Simulation summary

Calculations on ordered TiGe1.5Si0.5 (C2221) with GGA-PBEsol yield a ΔH_f of -0.5 eV atom⁻¹. With HSE06 hybrid DFT, we obtain for Ni(BrO4)2·6H2O (P-3) a calculated min. direct gap of 5.15 eV. With r2SCAN+rVV10, we obtain for Hf2S5 (P21/m) a crystallographic density D_x of 5.75 g/cm3, an E_hull (compound itself excluded from the hull) of 2 meV per atom and a cohesive energy (E_coh) of 5.68 eV atom⁻¹. Calculations on Al2NiPt2ZnZr3(010) surface (Amm2) (terminated by Pt over Zr and, on the other side, terminated by Al over ZrNiZn) with r2SCAN meta-GGA yield a surface energy averaged over both terminations of 2.04 J/m2 and an azimuthally averaged mean surface stress (tensile > 0) of 0.6 N/m. With r2SCAN meta-GGA, we obtain for Pd4YZn8 (I4/mmm) an absorptive part of the interband relative permittivity at 3 eV of 8.0 and an absorptive part of the interband relative permittivity at 5 eV of 6.1. Calculations on Li7Ni (Fm-3m) (in the unit cell of NiAg7) with GGA-PBEsol yield a DOS within ~0.2 eV of E_F of 0.436 states/eV per atom and a largest single-site spin moment (m_max) of 0.000 μB. With GGA-PBEsol, we obtain for Bi3Ca4Sb (P3m1) a crystallographic density D_x of 5.81 g/cm3, an E_hull (compound itself excluded from the hull) of 36 meV per atom and an electronic DOS g(E_F) of 0.11 per eV per atom. With HSE06 hybrid DFT, we obtain for Rb2Al2SnSi (P4mm) a calculated VBM–CBM gap of 0.0 eV.